RbLaSe2 (R-3m) by PBEsol (remark: without LO-TO splitting) -> ω_max(Γ) 163 1/cm
RuNi (P4/mmm) by r2SCAN -> phonon contribution to the basal-plane electrical resistivity at 300 K 10.45 μΩ cm, phonon-limited electrical resistivity ρc at 300 K 11.20 μΩ cm, electron-phonon coupling strength λ 0.530, electronic mean free path at T = 300 K 4.673 nm
Al₃P₂N (P3m1) by LDA -> softest optical mode frequency at q = 0 (negative if unstable) 88.18 1/cm
CdS (P63/mmc) by PBE -> formation energy per atom -0.48 eV per atom [experiment: CdS (P63mc): formation enthalpy -161.9 kJ/mol (single crystal, 298 K)]
B2 IrAl, at 6 GPa by PBEsol -> volume 13.1 Å³ per atom
In₂HfCl₆ (Fm3̄m), start: r²SCAN by G0W0 from r2SCAN -> lowest direct QP gap from one-shot GW starting from r2SCAN 5.46 eV, minimum direct gap minus fundamental gap from G0W0 on top of r2SCAN 0.00 eV
yttrium(III) oxide (Y₂O₃) (P4̄2₁c), (001) facet, 11.7 Å film by SCAN -> calculated VBM–CBM gap 2.79 eV [experiment: bulk Y2O3 (cubic, Ia-3): band gap 5.6 eV]
KCaMg₃Bi₃ (P6̄) by r2SCAN+rVV10 -> magnetic moment per atom 0.00 μB/atom